Simulation summary

Calculations on TiSi2(010) (Cmcm) grown on cubic CsHgF3(100) with r2SCAN+rVV10 (remark: this method failed a lab check: work of separation) yield a separation work of 3.28 J/m².
Calculations on CdVCl4 (cadmium vanadium chloride) (C2/m) with r2SCAN+U+rVV10 yield an electron effective mass of 0.48 mₑ.
With r2SCAN+rVV10, we obtain for Cs5USe5 (cesium uranium selenide) (C2/m) a U–Se nearest-neighbor distance of 2.75 Å and a Cs–Se nearest-neighbor distance of 3.32 Å.
Calculations on LiMgPo2Rb (I-4m2) with r2SCAN+rVV10 yield a Rb 4p orbital occupancy per atom of 6.0, a centre of gravity of the occupied Rb 4p states with respect to the top of the valence band of -11.24 eV, a Po 6p orbital occupancy per atom of 5.2 and a centre of gravity of the occupied Po 6p states with respect to the top of the valence band of -1.41 eV.
Calculations on BeCoS2 (beryllium cobalt sulfide) (R3m) with DFT (r2SCAN) yield a mass density of 3.39 g cm⁻³, a formation energy with respect to competing phases of 47 meV atom⁻¹ and a cohesion energy of 4.43 eV per atom.
Calculations on HfO8Si3 (P2/m) with DFT (r2SCAN) yield an average distance from the Hf site to its 6 nearest neighbors of 2.030 Å.
With DFT (r2SCAN), we obtain for PtSe (platinum selenide) (P42/mmc) an electron effective mass in the ab plane of 0.72 mₑ and a conduction-band effective mass along c of 0.54 mₑ.
Calculations on electrons as charge carriers in NiAs-type BaO with HSE06 with spin–orbit coupling yield a Seebeck coefficient α for a doping density of 1e+18/cm³ at 300 K of -520 μV/K, a Seebeck coefficient α for a doping density of 1e+19/cm³ at 300 K of -324 μV/K, a Seebeck coefficient α for a doping density of 1e+20/cm³ at 300 K of -146 μV/K and a Seebeck coefficient α for a doping density of 1e+21/cm³ at 300 K of -41 μV/K.
Calculations on In(101) on Ca-terminated CaSnO3(010) with r2SCAN+rVV10 (remark: this method failed its lab check) yield an ideal work of separation (W_sep) of 0.77 J/m², an interfacial work of adhesion (bounded above by 2γ of the metal) of 0.77 J/m² and an angle of contact of 61 °.
With DFT (r2SCAN), we obtain for hP12-B2W (P63/mmc) an unscreened Drude ħω_p of 5.72 eV, a smallest principal value of unscreened ħω_p of 5.16 eV, a plasmonic figure of merit −ε′/ε″ at 633 nm of 0.38, a solar-weighted absorptance of an optically thick sample of 39 %, a visible light transmittance of a 10 nm film of 33 % and a spectral extent of optical hyperbolicity of 0.00 eV.
Calculations on an indium-for-cadmium substitution in CdBeTe2 (cadmium beryllium telluride) (I-42d) with r2SCAN+rVV10 with HSE06 band edges yield a number of unpaired electrons in the +1 charge state of 0.00, a number of unpaired electrons in the 0 charge state of 1 and a number of unpaired electrons in the -1 charge state of 0.00.
Calculations on the Sc-Rh-Pt compound ScRhPt2 (P4/mmm) with DFT (r2SCAN) yield a shear modulus G of 109 GPa, a modulus of elasticity in tension of 280 GPa, a Poisson's ratio of 0.28, a mass density of 14.5 g cm⁻³, a modulus of hydrostatic compression of 216 GPa and a universal elastic anisotropy index of 0.34.
With DFT (r2SCAN), we obtain for Co5Rh2 (C2/c) an electric field gradient Vzz at Rh of 1.15 ×10²¹ V/m² and a rhodium electric field gradient (EFG) asymmetry parameter of 0.82.
Calculations on the Fe-Pd compound Fe3Pd (P4/mmm) with DFT (r2SCAN) yield a spontaneous magnetization of 2.07 T and a spin polarization at EF of -64 %.
With DFT (r2SCAN), we obtain for Ba2Pd6GeBi (C2/m) an ε2 at 0.5 eV excluding the intraband (Drude) term of 47, an ε2 at 0.75 eV excluding the intraband (Drude) term of 29, an ε2 at 1 eV excluding the intraband (Drude) term of 19, an ε2 at 1.25 eV excluding the intraband (Drude) term of 19, an ε2 at 1.5 eV excluding the intraband (Drude) term of 17 and an ε2 at 2 eV excluding the intraband (Drude) term of 18.
Calculations on Hf3N2 (hafnium nitride) (P-3m1) with DFT (r2SCAN) yield an abs. cross section per particle volume (small sphere in water, 400–700 nm) of 17 μm²/μm³ and an abs. cross section per particle volume (small sphere in water, 700–1350 nm) of 5.5 μm²/μm³.
With DFT (r2SCAN), we obtain for GeS5Sc5 (C2/m) a real part ε1 of the complex permittivity for 633 nm light of 6.0 and an absorptive part ε2 of the complex permittivity for 633 nm light of 7.2.
With DFT (r2SCAN), we obtain for AsCrSe (Pca21) an energy above the convex hull of 31 meV atom⁻¹, a cohesion energy of 3.49 eV per atom and a mass density of 5.96 g cm⁻³.
With SevenNet-0 (machine-learned potential), we obtain for the Ba-Mg-Sn compound Ba4MgSn (P4/mmm) a lowest zone-center optical phonon frequency (negative if imaginary) of 19.54 cm⁻¹.
With DFT (r2SCAN), we obtain for the Ni-Au-Zn compound NiAuZn6 (P4/mmm) a shear modulus G of 38.5 GPa, a modulus of elasticity in tension of 105 GPa, a Poisson's ratio of 0.36, a mass density of 9.82 g cm⁻³, a modulus of hydrostatic compression of 125 GPa and a universal elastic anisotropy index of 1.5.
Calculations on a neodymium vacancy in huntite-type B4Ga3NdO12 with r2SCAN with HSE06 band edges (remark: further charges may be stable; 4f levels left out) yield a (−2/−3) triple acceptor level above the valence band of 2.15 eV and a (−2/−3) triple acceptor level below the conduction band of 4.50 eV.
Calculations on Ce3Sn (Pm-3m) with DFT (r2SCAN) yield a Ce 5d projected DOS at the Fermi level (states/eV per Ce atom) of 0.70, a Ce 4f projected DOS at the Fermi level (states/eV per Ce atom) of 1.11, a Sn 5s projected DOS at the Fermi level (states/eV per Sn atom) of 0.007 and a Sn 5p projected DOS at the Fermi level (states/eV per Sn atom) of 0.11.
Calculations on SrLaNi2 (Amm2) with DFT (r2SCAN) yield a La quadrupolar coupling constant CQ (absolute value) of 44.8 MHz and a highest pure quadrupole resonance frequency of lanthanum of 9.38 MHz.
Calculations on ScHfTi2N4 (scandium hafnium titanium nitride) (P63/mmc) with DFT (r2SCAN) yield a theoretical electronic band gap of 0.00 eV.
With DFT (r2SCAN), we obtain for the Ir-Sn compound Ir5Sn7 (I4mm) a superconducting Tc for a Coulomb pseudopotential of 0.10 of 0.42 K and a superconducting Tc for a Coulomb pseudopotential of 0.16 of 0.00 K.
With DFT (r2SCAN), we obtain for MgBe2As2 (magnesium beryllium arsenide) (P-3m1) (at 300 K) a frequency at which the normalised accumulated lattice thermal conductivity reaches 50% of 106 cm⁻¹ and a frequency at which the normalised accumulated lattice thermal conductivity reaches 90% of 177 cm⁻¹.
Calculations on Ba2OsAs2 (I4/mmm) with MACE-MPA-0 (machine-learned potential) yield a ΔHf of -0.30 eV per atom.
Calculations on NaSc3Br8 (sodium scandium bromide) (Cmc21) with r2SCAN+rVV10 yield a max. atomic-sphere spin moment ms of 0.46 μ_B and a ΔE (lowest non-altermagnetic order minus lowest altermagnetic order) of -1.1 meV per magnetic atom.
With hybrid DFT (HSE06), we obtain for AgYIn2I6 (R3) (on the lattice of KYIn2I6) a theoretical electronic band gap of 3.18 eV.
Calculations on AgScTe2 (silver scandium telluride) (P-421m) (at 300 K) with r2SCAN+rVV10 yield a third-order force as a percentage of the second-order force for classical thermal displacements of 23, a percent 4-phonon contribution to τ⁻¹ of heat-carrying phonons of 13 and a tunnelling contribution as a percentage of thermal conductivity of 11.
Calculations on Ca2SnBr6 (P-31m) with r2SCAN+rVV10 yield an electric field gradient Vzz at Br of 7.67 ×10²¹ V/m², a bromine electric field gradient (EFG) asymmetry parameter of 0.43, a Br quadrupolar coupling constant CQ (absolute value) of 57.2 MHz and a highest pure quadrupole resonance frequency of bromine of 29.5 MHz.
With r2SCAN+U, we obtain for Cs2CeGe2O6 (R-3m) an electric field gradient Vzz at Cs of 5.93 ×10²¹ V/m², a cesium electric field gradient (EFG) asymmetry parameter of 0.00, a Cs quadrupolar coupling constant CQ (absolute value) of 0.492 MHz, a highest pure quadrupole resonance frequency of cesium of 0.105 MHz, an electric field gradient Vzz at Ce of 9.12 ×10²¹ V/m² and a cerium electric field gradient (EFG) asymmetry parameter of 0.00.